Calculations on LuBiO3 [Pnma] with r²SCAN with HSE06 band edges yield a p-type Fermi-level pinning energy relative to the valence band maximum of 0.65 eV. Calculations on Ag2 Se3 Sn1 [Imm2, #44] with r²SCAN+rVV10 with HSE06 band edges yield a p-type Fermi-level pinning energy relative to the valence band maximum of -0.43 eV and an n-type doping limit below the CBM of -0.49 eV. With r²SCAN with HSE06 band edges, we obtain for Al2 F2 Ge1 O4 [Pnma, #62] (remark: only lower bounds) a p-type Fermi-level pinning energy relative to the valence band maximum of 1.32 eV and an n-type doping limit below the CBM of 1.55 eV.